Calculated properties

- MoReS2Se2 [P-6m2]: PBE+D3(BJ) net magnetic moment 0.48 μB/formula unit
- K3TlF4 [Pm-3m]: DFT (r2SCAN) net magnetisation per formula unit 0.00 μ_B
- SrLa2Re4O12 [R3]: hybrid DFT (HSE06) (remark: the magnetic order is undecided) magnetic moment per formula unit 0.00 μB
- U3O8 [P-31m]: OFR2 (remark: another spin order may be lower) net moment 2.00 μB/formula unit
- NbP [P-6m2]: DFT (r2SCAN) net magnetic moment 0.00 μB per formula unit
- NaBa3In [Cmcm]: r²SCAN+rVV10 magnetic moment per formula unit 0.00 μB
- IrIn2BiO8 [Cmmm]: PBEsol+SOC (remark: other calculations of this phase find no net moment) total magnetic moment 1.11 μB/formula unit
- NdMg2Pt3Ga3 [Amm2]: DFT (r2SCAN) (remark: 4f moments left out) magnetic moment 0.00 μB per formula unit
- BeGa2Se4 [I-4]: DFT (PBE) magnetic moment 0.00 μB per formula unit
- CuTe [P-3m1]: r²SCAN+D4 total spin moment 0.00 μB per formula unit
- TiGeO4 [P21/c]: DFT (r2SCAN) net magnetic moment 0.00 μB per formula unit
- Ba2AgTe4 [P-4m2]: DFT (r2SCAN) magnetic moment 0.00 μB/formula unit
- Cr2UO6 [P-31m]: r²SCAN+U net magnetic moment 0.00 μB per formula unit
- CoPt4Ni3 [P4mm]: DFT (PBEsol) (remark: another spin order may be lower) total spin moment 5.42 μB/formula unit
- ScHf7N10 [P1]: DFT (r2SCAN) total magnetic moment 0.00 μB per formula unit
- TaNbN [Pmn21]: DFT (PBEsol) M_tot 0.00 μB per formula unit
- CsBiF6 [R-3]: DFT (r2SCAN) magnetic moment per formula unit 0.00 μB
- BaCd2Pb2 [I4/mmm]: r²SCAN+rVV10 total spin moment per formula unit 0.00 μB
- Ba4GaFeSe2 [Pm]: hybrid DFT (HSE06) (remark: another spin order may be lower) net magnetisation per formula unit 2.34 μ_B
- Na3FeSe3 [P21/c]: DFT (r2SCAN) net moment 0.00 μB/formula unit
- ZnFe2Se4 [C2/m]: vdW-DF2 (remark: another spin order may be lower) total magnetic moment per formula unit 2.49 μB
- TiRuGe [P-62m]: DFT (r2SCAN) total spin moment 0.00 μB/formula unit
- Lu2Be2SiO7 [P-421m]: r²SCAN+rVV10 total magnetic moment per formula unit 0.00 μB
- FePb2TaO6 [Pmma]: PBEsol+U (remark: not the ground state) total spin moment per formula unit 5.0 μB
- InAlP2 [P-4m2]: hybrid DFT (HSE06) net magnetisation per formula unit 0.00 μ_B
- GdPtHgMg [F-43m]: DFT (PBEsol) (remark: another spin order may be lower) magnetic moment per formula unit 7.13 μB
- TiBCl [P-3m1]: DFT (PBEsol) total spin moment 0.00 μB/formula unit
- Zr3SnO [Cmcm]: DFT (r2SCAN) magnetic moment 0.00 μB/formula unit
- Cs2(SH)(SeH) [P4/m]: r²SCAN+rVV10 net moment per formula unit 0.00 μB
- ScFeSb [P63mc]: TM (remark: another spin order may be lower) total spin moment per formula unit 1.80 μB
- Zr3WRe5 [Cmcm]: DFT (r2SCAN) net moment per formula unit 0.00 μB
- AcUO4 [C2/m]: DFT (r2SCAN) (remark: the magnetic order is undecided) M_tot 1.00 μB per formula unit